First-principles data

Fe at the Si position (Fe(Si)) in a-La2Si2O7 (mean over sites) was studied in DFT-HSE06 (remark: this method missed its lab check; a learned potential made the glass), where its vertical level above valence band (charge +1 to 0) equals 2.92 eV, its vertical level below conduction band (charge +1 to 0) equals 3.01 eV, its vertical level above valence band (charge 0 to -1) equals 3.21 eV, its vertical level below conduction band (charge 0 to -1) equals 2.62 eV, its vertical level above valence band (charge -1 to 0) equals 0.29 eV and its vertical level below conduction band (charge -1 to 0) equals 5.56 eV. Pt at the Si position (Pt(Si)) in a-SiN1.333 (mean over sites) was studied in DFT-HSE06 (remark: this method missed its lab check in oxides; a learned potential made the glass), where its vertical level above valence band (charge -3 to -2) equals 1.95 eV and its vertical level below conduction band (charge -3 to -2) equals 2.25 eV. Within DFT-HSE06, Yb at the Ta position (Yb(Ta)) in a-Ta2O5 (mean over sites) (remark: this method missed its lab check; a learned potential made the glass; often inside a band) is found to have a vertical level above valence band (charge 0 to -1) of 5.49 eV and a vertical level below conduction band (charge 0 to -1) of -0.61 eV.